Calculated properties

1. Mg3WRh4 in I4/mmm: r²SCAN (remark: metallic, and in good metals electrons carry most of the heat) B/G ratio 1.89, speed of sound (longitudinal) 5.44 km/s, shear wave velocity 3.03 km/s, mean sound speed 3.38 km/s, θ_D 410 K, minimum lattice thermal conductivity 1.1 W/mK
2. La2AgIn8 in P4/mmm: r²SCAN (remark: metallic, and in good metals electrons carry most of the heat) B/G ratio 2.04, speed of sound (longitudinal) 3.51 km/s, shear wave velocity 1.91 km/s, mean sound speed 2.13 km/s, θ_D 213 K, minimum lattice thermal conductivity 0.46 W/mK
3. ZnInGaTeSe3 in P1: r2SCAN+rVV10 B/G ratio 1.83, speed of sound (longitudinal) 3.56 km/s, shear wave velocity 2.00 km/s, mean sound speed 2.23 km/s, θ_D 221 K, minimum lattice thermal conductivity 0.47 W/mK
4. C10H10BrO5P in P-1: r2SCAN+rVV10 B/G ratio 2.29, speed of sound (longitudinal) 3.76 km/s, shear wave velocity 1.98 km/s, mean sound speed 2.21 km/s, θ_D 306 K, minimum lattice thermal conductivity 0.93 W/mK
5. La4ZrAs5 in I4: r2SCAN+rVV10 (remark: metallic, and in good metals electrons carry most of the heat) B/G ratio 1.62, speed of sound (longitudinal) 4.76 km/s, shear wave velocity 2.77 km/s, mean sound speed 3.07 km/s, θ_D 304 K, minimum lattice thermal conductivity 0.63 W/mK
6. Ca5Sn2P6 in Pbam: r²SCAN B/G ratio 2.09, speed of sound (longitudinal) 5.18 km/s, shear wave velocity 2.80 km/s, mean sound speed 3.13 km/s, θ_D 323 K, minimum lattice thermal conductivity 0.72 W/mK
7. BeB2C2 in Pmmn: r²SCAN B/G ratio 1.24, speed of sound (longitudinal) 13.4 km/s, shear wave velocity 8.37 km/s, mean sound speed 9.22 km/s, θ_D 1386 K, minimum lattice thermal conductivity 4.3 W/mK
8. Mg2SnSiAs4 in I-4: r2SCAN+rVV10 B/G ratio 2.17, speed of sound (longitudinal) 4.90 km/s, shear wave velocity 2.62 km/s, mean sound speed 2.92 km/s, θ_D 297 K, minimum lattice thermal conductivity 0.66 W/mK
9. NiInGa2 in Cmcm: r²SCAN (remark: metallic, and in good metals electrons carry most of the heat) B/G ratio 2.19, speed of sound (longitudinal) 4.45 km/s, shear wave velocity 2.37 km/s, mean sound speed 2.65 km/s, θ_D 311 K, minimum lattice thermal conductivity 0.80 W/mK
10. BaV13O18 in P1: r2SCAN+U B/G ratio 1.84, speed of sound (longitudinal) 7.16 km/s, shear wave velocity 4.01 km/s, mean sound speed 4.47 km/s, θ_D 602 K, minimum lattice thermal conductivity 1.7 W/mK
11. C12H12Ag2N8Zn in P-421c: r2SCAN+rVV10 B/G ratio 2.11, speed of sound (longitudinal) 3.90 km/s, shear wave velocity 2.11 km/s, mean sound speed 2.35 km/s, θ_D 316 K, minimum lattice thermal conductivity 0.92 W/mK
12. K3NaRu2O8 in C2/c: r²SCAN B/G ratio 1.72, speed of sound (longitudinal) 3.97 km/s, shear wave velocity 2.27 km/s, mean sound speed 2.52 km/s, θ_D 295 K, minimum lattice thermal conductivity 0.73 W/mK
13. Ba4HfN4 in P-1: r²SCAN B/G ratio 2.80, speed of sound (longitudinal) 3.63 km/s, shear wave velocity 1.78 km/s, mean sound speed 2.00 km/s, θ_D 212 K, minimum lattice thermal conductivity 0.50 W/mK
14. YAl5 in P6322: r²SCAN (remark: metallic, and in good metals electrons carry most of the heat) B/G ratio 1.97, speed of sound (longitudinal) 6.45 km/s, shear wave velocity 3.55 km/s, mean sound speed 3.95 km/s, θ_D 446 K, minimum lattice thermal conductivity 1.1 W/mK
15. Y3IrPdAgIn3 in P-6: r²SCAN (remark: metallic, and in good metals electrons carry most of the heat) B/G ratio 2.40, speed of sound (longitudinal) 4.09 km/s, shear wave velocity 2.12 km/s, mean sound speed 2.37 km/s, θ_D 252 K, minimum lattice thermal conductivity 0.59 W/mK
16. ZrNb2Al4 in I4/mmm: r²SCAN (remark: metallic, and in good metals electrons carry most of the heat) B/G ratio 1.45, speed of sound (longitudinal) 7.10 km/s, shear wave velocity 4.25 km/s, mean sound speed 4.71 km/s, θ_D 539 K, minimum lattice thermal conductivity 1.3 W/mK